{"formula": "NiSn", "sg": "P63/mmc", "xc": "BLYP", "volume of the unit cell [Å³]": 74.67, "number of atoms in the cell": 4, "volume per atom [Å³]": 18.67}
{"formula": "Rb2MgFeH6", "sg": "P-3m1", "xc": "r²SCAN", "unit-cell volume [Å³]": 149.0, "number of atoms in the cell": 10, "volume per atom [Å³]": 14.90}
{"formula": "Hf3Zr2Co2", "sg": "C2/m", "xc": "r²SCAN", "volume of the unit cell (14 atoms) [Å³]": 267.0, "volume per atom [Å³]": 19.07}
{"formula": "PtPd", "sg": "Pmmn", "xc": "PBEsol", "unit cell volume (4 atoms) [Å³]": 58.94}
{"formula": "K2MnW3O12", "sg": "R-3m", "xc": "r2SCAN+U", "unit cell volume (hexagonal axes, 54 atoms) [Å³]": 776.5, "volume per atom [Å³]": 14.38}
{"formula": "Tl2Ag2GeTe4", "sg": "P2/c", "xc": "r2SCAN+rVV10", "unit cell volume (Z = 2) [Å³]": 534.2, "volume per atom [Å³]": 29.68}
{"formula": "ScPdPt6", "sg": "P4/mmm", "xc": "r²SCAN", "conventional cell volume (8 atoms) [Å³]": 123.8}
{"formula": "Na8Se3S", "sg": "Pm-3m", "xc": "PET-OMat-S (machine-learned potential)", "unit cell volume [Å³]": 311.2, "number of formula units Z": 1, "volume per atom [Å³]": 25.93}
{"formula": "Cd2SSe", "sg": "P-4m2", "xc": "Stillinger-Weber (force field)", "cell volume V [Å³]": 104.9, "number of formula units Z": 1}
{"formula": "HfZrO4", "sg": "Cmmm", "xc": "WC", "unit cell volume [Å³]": 151.0, "number of atoms in the cell": 12, "volume per atom [Å³]": 12.59}
{"formula": "GaBi5", "sg": "P-62m", "xc": "PBE", "conventional cell volume [Å³]": 186.2, "number of formula units Z": 1}
{"formula": "LiNiF6", "sg": "R-3", "xc": "r2SCAN+U", "volume of the unit cell (hexagonal axes, Z = 3) [Å³]": 249.8}
{"formula": "Ga5P2As3", "sg": "Imm2", "xc": "GFN1-xTB (tight binding)", "volume of the unit cell [Å³]": 466.9, "number of formula units Z": 2}
{"formula": "Zn2TeS", "sg": "P-4m2", "xc": "PBEsol", "volume of the unit cell [Å³]": 95.66, "number of atoms in the cell": 4, "volume per atom [Å³]": 23.91}
{"formula": "Al4GaAs5", "sg": "Cm", "xc": "PET-MAD-S 1.6+D3(BJ) (machine-learned potential)", "volume of the conventional unit cell [Å³]": 451.1, "number of formula units Z": 2}
{"formula": "Ca2TiMn2O8", "sg": "C2/m", "xc": "PET-OMat-S+D3(BJ) (machine-learned potential)", "cell volume [Å³]": 311.8, "number of atoms in the cell": 26}